Simulation summary

Task: estimate the a calculation of effective masses (r2SCAN on HSE06's structure, without spin-orbit coupling) result for SrPbHf2O6 [Imm2].
Answer: hole effective mass in the lightest direction 1.70 m_0, effective hole mass m_h* along the direction of largest mass 5.58 m_0, splitting between the top two valence bands at the VBM 0.93 eV, minimum interband spacing to the next-higher band over near-edge electron states 0.48 eV and smallest separation ΔE_min to the next band for near-edge hole states 0.51 eV

Task: estimate the a calculation of effective masses (r2SCAN on HSE06's structure, without spin-orbit coupling) result for LuAgSe2 [R-3m].
Answer: hole effective mass in the lightest direction 0.33 m_0, effective hole mass m_h* along the direction of largest mass 0.69 m_0, splitting between the top two valence bands at the VBM 0.00 eV, minimum interband spacing to the next-higher band over near-edge electron states 0.44 eV and smallest separation ΔE_min to the next band for near-edge hole states 0.00 eV

Q: What does a calculation of effective masses (r2SCAN on HSE06's structure, without spin-orbit coupling) give for PbSb2O6 [P-31m]?
A: The hole effective mass in the lightest direction is 0.51 m_0, the effective hole mass m_h* along the direction of largest mass is 0.94 m_0, the splitting between the top two valence bands at the VBM is 1.46 eV, the minimum interband spacing to the next-higher band over near-edge electron states is 2.68 eV and the smallest separation ΔE_min to the next band for near-edge hole states is 1.28 eV.

In the lab, Ag2Se (P212121) shows a hole mass of 0.54 m_e.
Task: estimate the a calculation of effective masses (r2SCAN on HSE06's structure, without spin-orbit coupling) result for Ag2Se [P4/nmm].
Answer: hole effective mass in the lightest direction 0.61 m_0, effective hole mass m_h* along the direction of largest mass 0.80 m_0, splitting between the top two valence bands at the VBM 0.00 eV, minimum interband spacing to the next-higher band over near-edge electron states 0.51 eV, smallest separation ΔE_min to the next band for near-edge hole states 0.00 eV and average effective mass of the heavier carrier (r2SCAN) 0.66 m_0

Task: estimate the a calculation of effective masses (r2SCAN on HSE06's structure, without spin-orbit coupling) result for CdGeSiO5 [C2/c].
Answer: hole effective mass in the lightest direction 2.18 m_0, effective hole mass m_h* along the direction of largest mass 28.57 m_0, splitting between the top two valence bands at the VBM 0.31 eV, minimum interband spacing to the next-higher band over near-edge electron states 3.02 eV and smallest separation ΔE_min to the next band for near-edge hole states 0.05 eV

Q: What does a calculation of effective masses (r2SCAN on HSE06's structure, without spin-orbit coupling) give for CdSb2O6 [P-31m]?
A: The hole effective mass in the lightest direction is 2.01 m_0, the effective hole mass m_h* along the direction of largest mass is 13.94 m_0, the splitting between the top two valence bands at the VBM is 0.31 eV, the r2SCAN minimum direct CB1–CB2 splitting near the CBM is 4.17 eV and the smallest separation ΔE_min to the next band for near-edge hole states is 0.03 eV.

Q: What does a calculation of effective masses (r2SCAN on HSE06's structure, without spin-orbit coupling) give for In2O3 [P-3m1]?
A: The hole effective mass in the lightest direction is 0.66 m_0, the effective hole mass m_h* along the direction of largest mass is 3.12 m_0, the splitting between the top two valence bands at the VBM is 0.60 eV, the r2SCAN minimum direct CB1–CB2 splitting near the CBM is 4.12 eV and the smallest separation ΔE_min to the next band for near-edge hole states is 0.22 eV.

Q: What does a calculation of effective masses (r2SCAN on HSE06's structure, without spin-orbit coupling) give for CaGeSiO5 [C2/c]?
A: The hole effective mass in the lightest direction is 1.34 m_0, the effective hole mass m_h* along the direction of largest mass is 22.48 m_0, the splitting between the top two valence bands at the VBM is 0.47 eV, the minimum interband spacing to the next-higher band over near-edge electron states is 2.40 eV and the smallest separation ΔE_min to the next band for near-edge hole states is 0.16 eV.

Q: What does a calculation of effective masses (r2SCAN on HSE06's structure, without spin-orbit coupling) give for Cu2CdO2 [I41/amd]?
A: The hole effective mass in the lightest direction is 3.67 m_0, the effective hole mass m_h* along the direction of largest mass is 3.82 m_0, the splitting between the top two valence bands at the VBM is 0.00 eV, the minimum interband spacing to the next-higher band over near-edge electron states is 1.05 eV, the smallest separation ΔE_min to the next band for near-edge hole states is 0.00 eV and the average effective mass of the heavier carrier (r2SCAN) is 3.77 m_0.

Task: estimate the a calculation of effective masses (r2SCAN on HSE06's structure, without spin-orbit coupling) result for YZr2TaO8 [P2/c].
Answer: hole effective mass in the lightest direction 0.74 m_0, effective hole mass m_h* along the direction of largest mass 41.1 m_0, splitting between the top two valence bands at the VBM 0.19 eV, minimum interband spacing to the next-higher band over near-edge electron states 0.24 eV, smallest separation ΔE_min to the next band for near-edge hole states 0.05 eV and abs(E_c↑ − E_c↓) 0.00 eV

Task: estimate the a calculation of effective masses (r2SCAN on HSE06's structure, without spin-orbit coupling) result for NaNbO2 [P6_3/mmc].
Answer: hole effective mass in the lightest direction 0.58 m_0, effective hole mass m_h* along the direction of largest mass 1.34 m_0, splitting between the top two valence bands at the VBM 0.50 eV, minimum interband spacing to the next-higher band over near-edge electron states 0.09 eV and smallest separation ΔE_min to the next band for near-edge hole states 0.26 eV

Q: What does a calculation of effective masses (r2SCAN on HSE06's structure, without spin-orbit coupling) give for double perovskite Ba2LuTaO6?
A: The hole effective mass in the lightest direction is 1.82 m_0, the effective hole mass m_h* along the direction of largest mass is 1.82 m_0, the splitting between the top two valence bands at the VBM is 0.01 eV, the minimum interband spacing to the next-higher band over near-edge electron states is 0.00 eV and the smallest separation ΔE_min to the next band for near-edge hole states is 0.00 eV.